Zr2TiS3H3Br3 (Cm)
functional: rVV10
unit cell volume (Z = 2): 423.9 Å³